Computed values

Q: What does optB86b-vdW give for IrS2 (P-3m1)?
A: The unit cell volume is 51.72 Å³ and the number of formula units Z is 1.

Task: estimate the DFT (LDA) result for Li2PdSb (lithium palladium antimonide) (No. 216).
Answer: cell volume V 241.7 Å³ and number of formula units Z 4

Q: What does PET-OMat-S (machine-learned potential) give for intermetallic Mg2Pd5Al (No. 55)?
A: The unit cell volume is 245.4 Å³, the number of formula units Z is 2 and the volume per atom is 15.34 Å³.

Task: estimate the DFT-HSE06 result for Ca2SnO4 (Pbam).
Answer: volume of the unit cell (14 atoms) 182.1 Å³

Task: estimate the DFT-PBE result for intermetallic FeIrNi2 (No. 164).
Answer: unit cell volume (Z = 1) 49.46 Å³

Task: estimate the SCAN result for Sn2STe (No. 166).
Answer: cell volume (hexagonal axes) 335.1 Å³ and number of atoms in the cell 12

Q: What does r2SCAN+rVV10 give for CuAg3Al8 (P4/mmm)?
A: The unit-cell volume (Z = 1) is 187.6 Å³.

Task: estimate the PET-OMat-S (machine-learned potential) result for Hf2OCl5 (I4/mmm).
Answer: conventional cell volume (16 atoms) 443.9 Å³

Q: What does r2SCAN+U give for Sr14Fe14O39 (strontium iron oxide) (No. 1)?
A: The unit cell volume (Z = 1) is 816.7 Å³.

Q: What does PET-OMat-S (machine-learned potential) give for intermetallic CuSnBi (No. 215)?
A: The unit cell volume (12 atoms) is 299.5 Å³.

Task: estimate the DFT (LDA) result for face-centered cubic Pt.
Answer: cell volume V 58.90 Å³ and number of atoms in the cell 4

Task: estimate the HSE06+D3(BJ) result for TiS5 (titanium sulfide) (No. 63).
Answer: unit cell volume 455.5 Å³ and number of formula units Z 4